DFT results

BaTb2PdO5 [P4/mbm], at 600 K | r2SCAN | lattice thermal conductivity (κ_l) along [100]: 1.7 W m-1 K-1 | phonon thermal conductivity along b: 1.7 W m-1 K-1 | c-axis lattice thermal conductivity: 2.2 W m-1 K-1